Calculations on HfSiS (space group Pnma) with r2SCAN yield a ΔH_f of -1.00 eV/atom. With r2SCAN, we obtain for Co₃Ca₄H₁₂ (space group Im-3m) a ΔH_f of -0.54 eV/atom. Calculations on NbTaMo (space group I4mm) with PBEsol yield a ΔH_f of -0.13 eV/atom. With r²SCAN+rVV10, we obtain for LaAs₂ (space group P1) a ΔH_f of -1.25 eV/atom. Calculations on Pb₂TeI₂ (space group P-3m1) with vdW-DF3-opt2 yield a ΔH_f of -0.52 eV/atom. With SevenNet-l3i5 (machine-learned potential), we obtain for Co₆WTi (space group P-6m2) a ΔH_f of -0.23 eV/atom. With PBE, we obtain for PtV₂ (space group I4/mmm) a ΔH_f of -0.27 eV/atom. With r2SCAN, we obtain for Ho₂O₂CN₂ (space group P-3m1) a ΔH_f of -2.45 eV/atom.